Crystal & Symmetry & Functional & Intensity reflection coefficient at 450 nm [%] & Intensity reflection coefficient at 550 nm [%] & Intensity reflection coefficient at 633 nm [%] & Intensity reflection coefficient at 650 nm [%] \\
\hline
triclinic Ga$_{3}$Zn$_{4}$Mg$_{2}$ & P$\bar{1}$ & r2SCAN & 80 & 75 & 74 & 74 \\
MgAg5Ga6 & C2/m & r2SCAN & 83 & 82 & 83 & 83 \\
cubic Mn$_{2}$CrV & Fm$\bar{3}$m & r2SCAN & 49 & 51 & 51 & 51 \\
hexagonal InPdTh & P$\bar{6}$2m & r2SCAN & 53 & 56 & 59 & 58 \\